## CoFeSi4 (Imma)
r²SCAN results
unit cell volume: 605.6 Å³
number of atoms in the cell: 48
volume per atom: 12.62 Å³

## RuBi2Ba3O9 (P-1)
r²SCAN results
unit cell volume (Z = 2): 470.4 Å³
volume per atom: 15.68 Å³

## Pd3CaO4 (Pm-3n)
r²SCAN results
unit cell volume: 191.2 Å³
number of formula units Z: 2

## MgZn3Se4 (Cc)
r2SCAN+D3(BJ)-ATM results
unit cell volume: 746.5 Å³
number of formula units Z: 4
volume per atom: 23.33 Å³

## Mo5La2O2N7 (P4/mmm)
r²SCAN results
unit cell volume: 194.2 Å³
number of atoms in the cell: 16

## La6N5F (C2/m)
r²SCAN results
unit cell volume: 442.6 Å³
number of formula units Z: 2

## SnGaAu2La (P4/nmm)
MACE-MPA-0 (machine-learned potential) results
unit cell volume: 231.6 Å³
number of atoms in the cell: 10

## W2NbTiO8 (Cm)
PBEsol results
unit cell volume (Z = 2): 261.6 Å³

## Ta2ZnTiLa2O2 (P-4m2)
r²SCAN results
unit cell volume (Z = 1): 170.5 Å³

## Mn2OF2 (C2/c)
r2SCAN+U results
unit cell volume: 748.2 Å³
number of atoms in the cell: 60

## 1T-hafnium diselenide (P-3m1)
optB88-vdW results
unit cell volume: 77.17 Å³
number of atoms in the cell: 3
volume per atom: 25.72 Å³

## TlRbS2 (P-6m2)
TPSSh results
unit cell volume (4 atoms): 133.4 Å³
volume per atom: 33.34 Å³